In3Al2NSb4 (R3m) by hybrid DFT (HSE06) -> cell volume (hexagonal axes, Z = 3) 853.7 Å³
alpha-Sn by AM05 -> unit-cell volume (8 atoms) 281.8 Å³
Ca2FeCo3Si2P2 (C2) by DFT (r2SCAN) -> conventional cell volume (20 atoms) 285.2 Å³
Li2TaVS4 (Amm2) by MACE-MPA-0 (machine-learned potential) -> unit cell volume (16 atoms) 250.7 Å³
AlB2-type CrB2 by PET-OMat-S (machine-learned potential) (remark: not the ground state) -> volume of the unit cell (3 atoms) 22.67 Å³
Ag2InAlO4 (P3) by DFT (r2SCAN) -> conventional cell volume 1031 Å³, number of atoms in the cell 80
TiV2WO10 (Pmn2_1) by PET-OMat-S (machine-learned potential) -> unit cell volume 454.0 Å³, number of formula units Z 2
BeAl2GeN4 (Pmn2_1) by hybrid DFT (HSE06) -> volume of the conventional unit cell 156.6 Å³, number of atoms in the cell 16, volume per atom 9.790 Å³
RbKBaSrCl6 (R3) by DFT (r2SCAN) -> conventional cell volume (hexagonal axes, 30 atoms) 1081 Å³, volume per atom 36.05 Å³
TiPO3F3 (P-1) by r2SCAN+rVV10 -> conventional cell volume (Z = 8) 830.1 Å³
Sn2NbCl8 (C2/m) by r2SCAN+rVV10 -> unit cell volume 612.7 Å³, number of formula units Z 2
ZrRuSi (P-62m) by DFT (r2SCAN) -> cell volume 142.8 Å³, number of atoms in the cell 9, volume per atom 15.87 Å³
CoMn (Pm-3m) by SCAN+rVV10 -> volume of the conventional unit cell (2 atoms) 22.73 Å³
LaY2Al9 (R-3m) by SevenNet-l3i5 (machine-learned potential) -> conventional cell volume (hexagonal axes, 36 atoms) 731.2 Å³
Al3Ag2Cu2 (I4mm) by DFT (r2SCAN) -> volume of the unit cell (14 atoms) 206.8 Å³
HfZr2TiN4 (P-6m2) by DFT (LDA) -> conventional cell volume 87.07 Å³, number of formula units Z 1
FeF3 (R-3) by r2SCAN+U -> unit-cell volume (hexagonal axes) 337.4 Å³, number of atoms in the cell 24
LaRh2Si2 (I4/mmm) by DFT (r2SCAN) -> cell volume V 176.2 Å³, number of formula units Z 2
InGaTe2 (P63mc) by PET-OMAD-S+D3(BJ) (machine-learned potential) -> conventional cell volume 242.3 Å³, number of formula units Z 2
YTl2O (P4/nmm) by r2SCAN+rVV10 -> unit cell volume 173.9 Å³, number of atoms in the cell 8
SrP (Immm) by DFT (r2SCAN) -> cell volume V 241.3 Å³, number of atoms in the cell 8
Nb4Mo3Pt (Pmmm) by hybrid DFT (HSE06) -> volume of the unit cell 131.7 Å³, number of formula units Z 1
Bi2NiMnO6 (P2_1/c) by r2SCAN+U -> volume of the conventional unit cell 232.0 Å³, number of atoms in the cell 20
GeSSe (P6_3mc) by DFT (LDA) -> cell volume V (Z = 2) 120.1 Å³
Ni2HfGa (Fm-3m) by r2SCANh -> cell volume V (16 atoms) 217.4 Å³, volume per atom 13.59 Å³
Ba2S2O7 (Pm) by r2SCANh -> cell volume V (44 atoms) 680.2 Å³, volume per atom 15.46 Å³
HfWO5 (I4mm) by DFT (PBE) -> unit cell volume 269.1 Å³, number of atoms in the cell 14, volume per atom 19.22 Å³
body-centered cubic Ag3PO4 by r2SCAN+rVV10 -> conventional cell volume 214.2 Å³, number of atoms in the cell 16, volume per atom 13.39 Å³
Mg2Cd2HgSe5 (Imm2) by CAM-B3LYP+SOC -> unit cell volume 558.3 Å³, number of formula units Z 2
Na2Cu2ZrS4 (C2/m) by DFT (r2SCAN) -> conventional cell volume (18 atoms) 333.0 Å³
MoSTe (R3m) by PBE+D3(BJ) -> cell volume (hexagonal axes, 9 atoms) 178.0 Å³, volume per atom 19.78 Å³
Ta3Ir2In3 (P-62m) by SevenNet-l3i5 (machine-learned potential) (remark: doubtful: it relaxed to a cell whose proportions differ from the given one's by over 8%) -> cell volume 149.1 Å³, number of atoms in the cell 8